Computed values

crystal; space group; system; method; remark; result; expt.
C6H5N2O6Rb; P21/c; -; hybrid DFT (HSE06); -; "theoretical smallest direct gap 2.91 eV; theoretical band gap with SOC 2.91 eV"; -
V2SbO6; P4_2nm, No. 102; -; r2SCAN+U; -; "mean Bader atomic volume of vanadium 7.4 Å^3; mean Bader atomic volume of antimony 9.0 Å^3; mean Bader atomic volume of oxygen 11.9 Å^3"; -
I-42m Zr3GeO8(101) on P4/mmm TiAl(101); -; -; r2SCAN+rVV10; "carriers leaked into the film; an idealized interface; this method failed its lab check"; "inverse areal capacitance of the interface with ions held fixed -3.7 m²/F; frozen-ion interfacial contribution to the equivalent oxide thickness -1.3 Å"; -
InAuLaCa; F-43m, No. 216; -; DFT (r2SCAN); -; "free-carrier plasma energy without interband screening 4.57 eV; lowest plasmon energy ħω_pl 10.73 eV; plasmonic quality factor −ε1/ε2 at 633 nm 0.30; solar-weighted absorptance of an optically thick sample 41 %; luminous transmittance T_lum for a 10 nm thin film 28 %; average imaginary part of the interband relative permittivity (800–2500 nm) 23"; -
Ga2Ni4HfSc; P-6m2, No. 187; -; DFT (r2SCAN); -; "mean Bader atomic volume of scandium 10.5 Å^3; mean Bader atomic volume of hafnium 13.5 Å^3; mean Bader atomic volume of nickel 15.0 Å^3; mean Bader atomic volume of gallium 14.9 Å^3"; -
Zr5N6; C2/m, No. 12; N_Zr + Zr_N antisite pair, charge: 0; DFT (r2SCAN); ends as another defect, in which an exchanged atom lies far from the site that it was given; energy cost of swapping two nearby atoms 5.62 eV; -
Au5La4Ge2; P2/m, No. 10; -; DFT (r2SCAN); -; atomic volume 25.0 Å3/atom; -
ordered WS1.5Te0.5; P3m1, No. 156; uniaxially strained by +2% along [11-20]; rVV10; -; "energy relative to the unstrained structure 4.475 meV per atom; uniaxial stress (tension positive) 3.442 GPa"; -
VZr2S4Se2; P3m1, No. 156; -; DFT-LDA; -; theoretical bandgap energy 0.00 eV; -
Pt3SnGe2; P6/mmm, No. 191; -; PET-OMat-S (machine-learned potential); doubtful: it relaxed to a cell whose proportions differ from the given one's by over 8%; atomic volume 19.2 Å3/atom; -
GaTi2C; R-3m, No. 166; -; DFT (r2SCAN); -; "volume-specific absorption cross-section σ_abs/V of a small sphere in H₂O (400–700 nm) 12 μm²/μm³; volume-specific absorption cross-section σ_abs/V of a small sphere in H₂O (700–1350 nm) 4.9 μm²/μm³"; -
Cmce Ba2PdF6(100) on I-42d ZnSnSb2(100); -; -; r2SCAN+rVV10 with HSE06 band edges; -; "barrier height for holes going from Ba2PdF6 to ZnSnSb2 -3.33 eV; barrier height for electrons going from ZnSnSb2 to Ba2PdF6 0.334 eV"; -
BiBaTe2F; P4/nmm, No. 129; -; r2SCAN+rVV10; -; "principal EFG component Vzz at the Ba site 6.03 ×10²¹ V/m²; EFG asymmetry (Ba) 0.00; Ba quadrupolar coupling constant CQ (absolute value) 34.4 MHz; max. NQR freq. (Ba) 17.2 MHz; principal EFG component Vzz at the Bi site -33.4 ×10²¹ V/m²; EFG asymmetry (Bi) 0.00"; -
Pb2CaBr6; R-3m, No. 166; -; r2SCAN+rVV10; -; "dNN(Ca–Br) 2.92 Å; dNN(Pb–Br) 3.03 Å"; -
BiIn5Mg2; Pbam, No. 55; -; DFT (r2SCAN); -; atomic volume 25.4 Å3/atom; -
Ac3Si2S8I; C2/c; P on Si's site, in the growth that favours it most; r2SCAN+rVV10 with HSE06 band edges; further charges may be stable; defect formation energy E^f for a mid-gap Fermi level 0.37 eV; -
olivine-type SmNaGeO4; -; -; DFT (r2SCAN); 4f levels left out; "convex hull distance ΔE_hull 0.0 meV per atom; ρ 5.07 g/cm3"; SmNaGeO4 (Pna21): density 5.13 g/cm³ (single crystal, X-ray density, X-ray diffraction)
CaMgAuZn; F-43m; -; DFT (r2SCAN); -; "volume-specific absorption cross-section σ_abs/V of a small sphere in H₂O (400–700 nm) 40 μm²/μm³; volume-specific absorption cross-section σ_abs/V of a small sphere in H₂O (700–1350 nm) 1.5 μm²/μm³"; -
U2V2O11 (uranyl divanadate); P2_1/c, No. 14; -; AMSET without the carriers' screening of phonons (r2SCAN's bands fitted to HSE06's, with spin-orbit coupling); -; "n-type carrier mobility at 900 K computed with AMSET 0.0 cm² V⁻¹ s⁻¹; maximum n-type power factor at 900 K (AMSET) 0.6 μW/(cm K²); AMSET-predicted Seebeck coefficient α at 900 K for 10¹⁹ cm⁻³ electron doping -587 μV K⁻¹; peak n-type ZT at 900 K with an assumed lattice thermal conductivity 0.05; electron drift mobility along the second-best axis at T = 900 K from AMSET 0.0 cm² V⁻¹ s⁻¹; electron POP scattering rate at 900 K (undoped crystal) 920.1 per ps"; -
wurtzite-stannite copper zinc germanium sulfide; -; lithium-on-zinc substitution; hybrid DFT (HSE06); -; "trap level Et − Ev (0/-) 0.09 eV; trap depth Ec − Et (0/-) 1.68 eV"; -
KHg5Cl11; C2/m; -; r2SCAN+rVV10; -; "n(K 3p) per atom summed over filled states 6.0; centre of gravity of the occupied K 3p states with respect to the top of the valence band -11.70 eV; n(Hg 5d) per atom summed over filled states 9.9; centre of gravity of the occupied Hg 5d states with respect to the top of the valence band -5.30 eV; n(Cl 3p) per atom summed over filled states 5.6; centre of gravity of the occupied Cl 3p states with respect to the top of the valence band -1.58 eV"; -
RuInSr2O6; C2/m, No. 12; -; DFT (r2SCAN); -; "principal EFG component Vzz at the Sr site -4.12 ×10²¹ V/m²; EFG asymmetry (Sr) 0.54; Sr quadrupolar coupling constant CQ (absolute value) 30.4 MHz; max. NQR freq. (Sr) 4.94 MHz; principal EFG component Vzz at the In site 1.15 ×10²¹ V/m²; EFG asymmetry (In) 0.63"; -
C15H9I2N; P-1, No. 2; -; r2SCAN+rVV10; -; "electron effective mass mn* (density of states) 6.2 m0; conduction-band effective DOS at 300 K 3.9e+20 cm⁻³; E_CB2 − E_CB1 0.01 eV; effective mass (holes) 3.1 m0; hole DOS effective mass 4.7 m0; hole effective density of states (Nv) at 300 K 2.5e+20 cm⁻³"; -
RbOH (rubidium hydroxide); P2_1/m, No. 11; -; DFT (r2SCAN); -; conduction-band effective mass 0.45 m0; -